Rb2Pu2F7 (space group Cmmm) / r2SCAN+U / magnetization 0.58 T / spin polarisation P(EF) 97 %
Cr2GaTl3Te6 (space group C2/m, #12) / r2SCAN+rVV10 / magnetization 0.21 T / spin polarisation P(EF) -1 %
Mg7La4Ge6 (space group C2/m, #12) / r²SCAN / magnetization 0.028 T / spin polarisation P(EF) 26 %
V2Fr3Br9 (space group P6_3/mmc, #194) / r2SCAN+U+rVV10 / magnetization 0.099 T
Zn5Au3Zr2 (space group Cmc2_1, #36) / r²SCAN / magnetization 0.025 T / spin polarisation P(EF) 1 %
BiAl2Ca5 (space group I4/mcm, #140) / r²SCAN / magnetization 0.083 T / spin polarisation P(EF) 8 %
U2PaS6 (space group Immm, #71) / r²SCAN / magnetization 0.28 T / spin polarisation P(EF) 100 %
NiFe2W (space group P4/mmm, #123) / r²SCAN / magnetization 0.50 T / spin polarisation P(EF) -58 %
Ba4As2P (space group I-42d, #122) / r2SCAN+rVV10 / magnetization 0.028 T / spin polarisation P(EF) -36 %
NpBrCl2 (space group Cc, #9) / r2SCAN+U / magnetization 0.33 T
NiAgF6 (space group R-3, #148) / r2SCAN+U / magnetization 0.12 T
Y8Sr (space group Fmmm, #69) / r²SCAN / magnetization 0.034 T / spin polarisation P(EF) 46 %
CoMnY (space group Imma, #74) / r²SCAN / magnetization 0.89 T / spin polarisation P(EF) -61 %
Ac3CuMn2O9 (space group P-3m1) / r2SCAN+U / magnetization 0.38 T / spin polarisation P(EF) 100 %
α-VTeO4 / r2SCAN+U+rVV10 / magnetization 0.15 T
Sc2Mg (space group I4/mmm) / r²SCAN / magnetization 0.18 T / spin polarisation P(EF) -25 %
InFe2Y (space group Pmma, #51) / r²SCAN / magnetization 0.70 T / spin polarisation P(EF) -21 %
PdAgK2F6 (space group Fm-3m, #225) / r²SCAN / magnetization 0.073 T / spin polarisation P(EF) 100 %
Al4Au3Np2Si2 (space group Cmmm, #65) / r²SCAN / magnetization 0.45 T / spin polarisation P(EF) 10 %
CoYB5O10 (space group P2_1/c, #14) / r2SCAN+U / magnetization 0.23 T
Ga2EuAs2O7 (space group R32, #155) / r²SCAN / magnetization 0.42 T
UMnCsS4 (space group P2_1/m, #11) / r2SCAN+rVV10 / magnetization 0.38 T / spin polarisation P(EF) 100 %
GaAg2Ca8 (space group Cm, #8) / r²SCAN / magnetization 0.001 T / spin polarisation P(EF) -17 %
UAgF6 (space group R-3, #148) / r2SCAN+U / magnetization 0.083 T